Computed values

Bi2ScIrO8 (Cmmm) / r2SCAN meta-GGA / resistivity times mean free path along worst axis 82.4 ×10⁻¹⁶ Ω m² / spin polarisation of current 21 %
orthorhombic scandium silicide ScSi (#63) / r2SCAN meta-GGA / resistivity times mean free path along worst axis 26.6 ×10⁻¹⁶ Ω m²
Mg2Fe3As (R-3m) / r2SCAN meta-GGA / resistivity times mean free path along worst axis 26.5 ×10⁻¹⁶ Ω m²
Y2Pt4AuGa3 (P-4m2) / r2SCAN meta-GGA / resistivity times mean free path along worst axis 21.0 ×10⁻¹⁶ Ω m²
tetragonal Ti-Fe-Rh compound Ti8FeRh3 (#123) / r2SCAN meta-GGA / resistivity times mean free path along worst axis 51.4 ×10⁻¹⁶ Ω m² / spin polarisation of current -1 %
hexagonal Y-Mg-Rh-Pt compound Y3Mg3Rh2Pt (#189) / r2SCAN meta-GGA / resistivity times mean free path along worst axis 22.4 ×10⁻¹⁶ Ω m²
Ta5VW4 (P4/mmm) / r2SCAN meta-GGA / resistivity times mean free path along worst axis 17.4 ×10⁻¹⁶ Ω m²
monoclinic lanthanum aluminum germanide La2AlGe2 (#12) / r2SCAN meta-GGA / resistivity times mean free path along worst axis 57.7 ×10⁻¹⁶ Ω m²
ZrIr5P (P4/mmm) / r2SCAN meta-GGA / resistivity times mean free path along worst axis 13.8 ×10⁻¹⁶ Ω m²
monoclinic yttrium copper telluride Y6CuTe5 (#12) / r2SCAN+rVV10 / resistivity times mean free path along worst axis 47.2 ×10⁻¹⁶ Ω m²
hexagonal lanthanum zinc germanide La2Zn6Ge3 (#189) / r2SCAN meta-GGA / resistivity times mean free path along worst axis 118 ×10⁻¹⁶ Ω m²
Zn2Al (I4/mmm) / r2SCAN meta-GGA / resistivity times mean free path along worst axis 6.52 ×10⁻¹⁶ Ω m²